## HoNiPb5 (space group P2_1/m)
r2SCAN results
remark: 4f moments left out
net magnetic moment: 0.00 μB per formula unit

## LaCu4Si3 (space group P4/mmm)
r2SCAN results
net magnetic moment: 0.00 μB per formula unit

## CaGeO3 (space group I41/a)
HSE06 results
total magnetic moment: 0.00 μB per formula unit

## Fe2CoRuSb8 (space group P2/m)
r2SCAN results
remark: the magnetic order is undecided
total magnetic moment per formula unit: 0.00 μB

## Fe3CoPt2 (space group P2/m)
LDA results
remark: another spin order may be lower
magnetic moment: 10.60 μB/formula unit

## Cs2Te (space group P-3m1)
r2SCAN results
magnetic moment: 0.00 μB/formula unit

## Mn3O4F2 (space group C2/m)
r2SCAN+U results
total magnetic moment: 7.00 μB/formula unit

## K3FeO3 (space group C2/m)
r2SCAN results
magnetic moment per formula unit: 0.00 μB